Simulation summary

At the rev-vdW-DF2 level, beta-InSe in P63/mmc shows a unit-cell volume of 240.3 Å³ and a number of formula units Z of 4.
At the rev-vdW-DF2 level, CdSiO2 in P-6m2 shows a volume of the unit cell of 103.6 Å³ and a number of atoms in the cell of 8.
According to r²SCAN, intermetallic TaIr5 in P2/m has a unit cell volume (6 atoms) of 87.95 Å³.
According to GGA-PBE, PtRuGeSi in P21 has a volume of the conventional unit cell (Z = 2) of 124.7 Å³ and a volume per atom of 15.58 Å³.